First-principles data

Sr$_6$AsS$_4$ [#63] | r2SCAN+rVV10 | average QTAIM atomic volume of Sr 20.7 Å^3 | average QTAIM atomic volume of As 49.5 Å^3 | average QTAIM atomic volume of S 35.8 Å^3
HfGe [#194] | r²SCAN | average QTAIM atomic volume of Hf 15.3 Å^3 | average QTAIM atomic volume of Ge 24.0 Å^3
C$_8$H$_4$BrNO$_3$ [#33] | r2SCAN+rVV10 | average QTAIM atomic volume of C 8.6 Å^3 | average QTAIM atomic volume of H 5.2 Å^3 | average QTAIM atomic volume of O 16.4 Å^3 | average QTAIM atomic volume of N 13.5 Å^3 | average QTAIM atomic volume of Br 35.4 Å^3
Sr2SiS4 [Pnma] | r2SCAN+rVV10 | average QTAIM atomic volume of Sr 19.7 Å^3 | average QTAIM atomic volume of Si 5.8 Å^3 | average QTAIM atomic volume of S 36.7 Å^3